r2SCAN+rVV10 run on BiAuS₂ (R3̄m, #166) finished: electron effective mass in the ab plane = 0.20 m_0, m_e* along c = 1.6 m_0
r2SCAN meta-GGA run on FeCu₂Al₄ (R3m, #160), R3m site ordering, fraction of unlike pairs = 50% finished: energy measured from that of the R3̄m ordering with an unlike-pair fraction of 100% = 64.56 meV atom⁻¹
DFT (PBEsol) run on Mn₁₃Fe₃ (Amm2, #38), (100) plane strained biaxially by +1.2% (remark: doubtful) finished: N(E) within ~0.4 eV of E_F = 1.233 states/eV per atom, electron spin polarization in an energy window around E_F = -9.33 %, maximum site-projected spin moment = 1.501 μ_B, strain energy per atom = 2.675 meV atom⁻¹, mean biaxial stress (tension positive) = 3.250 GPa
r2SCAN meta-GGA run on Ti5WIr4 (P4/mmm), 193Ir Mössbauer spectrum finished: average Mössbauer isomer shift (IS) referenced to iridium metal = 1.34 mm/s
r2SCAN+U+rVV10 run on RbCr₂Cl₆ (P3̄1m, #162) finished: heat of formation = -1.6 eV atom⁻¹
r2SCAN meta-GGA run on In₃Al₂P₃Sb₂ (Imm2, #44), -1% [100] uniaxial strain finished: cell volume per atom = 27 Å3/atom
r2SCAN+rVV10 run on 1L-cadmium iodide/1L-Bi₂Te₂S finished: interface binding energy = 11.1 meV/Å², interlayer spacing = 3.79 Å, interface dipole energy = -0.0648 eV
r2SCAN meta-GGA run on FrK(ClO4)2 (R-3m) finished: computed VBM–CBM gap = 6.5 eV
r2SCAN + SOC run on BaHfSi3O9 (P-6c2), electrons finished: maximum power factor divided by relaxation time at 300 K = 8.8 ×10¹⁰ W/(m K² s), maximum power factor divided by relaxation time at 600 K = 19 ×10¹⁰ W/(m K² s), maximum power factor divided by relaxation time at 900 K = 30 ×10¹⁰ W/(m K² s)
r2SCAN meta-GGA run on MgNi₂RuC (P4/mmm, #123) finished: C11 = 349 GPa, C12 = 119 GPa, C13 = 111 GPa, C33 = 496 GPa, C44 = 94.5 GPa, C66 = 68.7 GPa
r2SCAN + SOC run on InGa₂As₃ (Cc, #9), conduction-band electrons (remark: The undoped crystal's own electrons and holes change the coefficient by 10 μV/K or more up to 10¹⁸ per cm³ at 900 K, and the second set's often at heavier doping and lower temperature too. Those values hang on the gap, and on giving electrons and holes the same relaxation time. r2SCAN usually makes a gap too narrow. HSE06 gives these bands a gap of 0.91 eV) finished: maximum power factor divided by relaxation time at 600 K with a Seebeck coefficient magnitude of at least 100 μV/K = 2.1 ×10¹⁰ W/(m K² s)
r2SCAN meta-GGA run on MgSc2SiN4 (I-42m) finished: ρ = 3.274 g/cc, average nearest-neighbor distance = 1.898 Å, unit-cell parameter a = 4.741 Å, length of lattice vector c = 8.949 Å, average distance from the Sc site to its 4 nearest neighbors = 2.086 Å